Calculated properties

A pair made of a calcium dopant on a zirconium site and a gallium dopant on a zirconium site in m-zirconium(IV) oxide was studied in PBE0 (remark: the host may rearrange around Ca_Zr–Ga_Zr(0); the host may rearrange around Ca_Zr(0); a level of Ca_Zr–Ga_Zr may be missing), where its complex binding energy for (Ca_Zr-Ga_Zr)^0 formed from Ca_Zr^0 + Ga_Zr^0 (positive if bound) equals 1.05 eV.